First-principles data

| formula | symmetry | functional | hyperbolic spectral bandwidth Δ(ħω) [eV] | avg. Im ε_inter for λ from 800 to 2500 nm |
|---|---|---|---|---|
| Ag5 Al3 | Pmm2 | r2SCAN | 0.00 | 46 |